Calculated properties

Formula; Symmetry; Method; Unit cell volume (Z = 1) [Å³]
TiMoNi14; P4/mmm; r2SCAN; 176.0